Sc₂Zn₃ (Cmcm, no. 63) by DFT (r2SCAN) → mean Bader atomic volume of scandium 12.7 Å3, mean Bader atomic volume of zinc 21.4 Å3
RhNb4S8 (P63/mmc) by DFT (r2SCAN) → mean Bader atomic volume of rhodium 14.3 Å3, mean Bader atomic volume of niobium 13.0 Å3, mean Bader atomic volume of sulfur 20.8 Å3
Mg₂SiO₄ (I4̄2d, no. 122) by DFT (r2SCAN) → mean Bader atomic volume of magnesium 5.0 Å3, mean Bader atomic volume of silicon 2.7 Å3, mean Bader atomic volume of oxygen 16.2 Å3
CsEr2Cu3S5 (Cmcm) by DFT (r2SCAN) → mean Bader atomic volume of cesium 31.9 Å3, mean Bader atomic volume of erbium 14.4 Å3, mean Bader atomic volume of copper 13.9 Å3, mean Bader atomic volume of sulfur 25.2 Å3
Sr₂AuAl₃ (Fmmm, no. 69) by DFT (r2SCAN) → mean Bader atomic volume of strontium 20.3 Å3, mean Bader atomic volume of gold 39.9 Å3, mean Bader atomic volume of aluminum 26.6 Å3
BaCa₂CuF₈ (P1̄, no. 2) by r²SCAN+U → mean Bader atomic volume of barium 23.6 Å3, mean Bader atomic volume of calcium 12.0 Å3, mean Bader atomic volume of copper 11.4 Å3, mean Bader atomic volume of fluorine 15.1 Å3
Li₃Ta₁₂O₃₁ (Pm, no. 6) by DFT (r2SCAN) → mean Bader atomic volume of lithium 3.6 Å3, mean Bader atomic volume of tantalum 9.9 Å3, mean Bader atomic volume of oxygen 14.7 Å3
Ti₃VIr₂ (P3̄m1, no. 164) by DFT (r2SCAN) → mean Bader atomic volume of titanium 9.5 Å3, mean Bader atomic volume of vanadium 12.9 Å3, mean Bader atomic volume of iridium 23.6 Å3